Simulation summary

Formula	Symmetry	Theory	Mean linear thermal expansion coefficient at 300 K [10⁻⁶/K]	Mean Grüneisen parameter at 300 K	Heat capacity at constant pressure at 300 K [J/(mol K)]	Entropy at 298.15 K [J/(mol K)]
ZrScRu2	P4/mmm	PET-OMAD-S (machine-learned potential)	8.072	1.659	94.36	121.64